Compound; Symmetry; Functional; Result
nitryl fluoride (NO₂F); Aea2, no. 41; r²SCAN+rVV10; "conventional cell volume 242.4 Å³; number of atoms in the cell 16; volume per atom 15.15 Å³"
Ti₃SiO₈; Pm, no. 6; PET-OMAD-S (machine-learned potential); unit cell volume (Z = 1) 184.3 Å³
Ta4CN3; P-6m2; DFT-r2SCAN; "unit cell volume 87.44 Å³; number of atoms in the cell 8"
Zr₂HgO₅; Cmcm, no. 63; DFT-HSE06; "unit cell volume 474.9 Å³; number of atoms in the cell 32"
NiCoGeSi₃; R3m, no. 160; DFT-PBE; "unit cell volume (hexagonal axes) 245.6 Å³; number of atoms in the cell 18; volume per atom 13.64 Å³"
PtCo₄Mo₂GeSi₄; I4mm, no. 107; MACE-MPA-0 (machine-learned potential); "volume of the unit cell 292.9 Å³; number of atoms in the cell 24"
hcp aluminum; -; DFT-PBE; "cell volume V 33.25 Å³; number of atoms in the cell 2"
fcc calcium; -; vdW-DF-cx; "unit cell volume 159.5 Å³; number of atoms in the cell 4; volume per atom 39.87 Å³"
CdZn₃Pt₂Pd₆; I4mm, no. 107; HSEsol; "volume of the conventional unit cell 345.6 Å³; number of formula units Z 2"
RaMgPH; P3m1; DFT-PBEsol; "volume of the unit cell (4 atoms) 87.43 Å³; volume per atom 21.86 Å³"
MoRu2; Cmcm; DFT-r2SCAN; volume of the conventional unit cell (12 atoms) 170.2 Å³
β-CuRbC₂; -; SevenNet-0 (machine-learned potential); "conventional cell volume 102.0 Å³; number of formula units Z 1"
MgSnO₂; P4/nmm, no. 129; DFT-PBE; "unit cell volume 114.2 Å³; number of formula units Z 2; volume per atom 14.27 Å³"
GaIn₄Sb₅; R3m, no. 160; vdW-DF; "cell volume (hexagonal axes) 1132 Å³; number of formula units Z 3"
Rb2Ge2SbBi; Cm; DFT-HSE06; "volume of the unit cell 422.9 Å³; number of atoms in the cell 12; volume per atom 35.24 Å³"
Al₉NbTa₂; C2/m, no. 12; DFT-r2SCAN; "unit-cell volume (24 atoms) 375.6 Å³; volume per atom 15.65 Å³"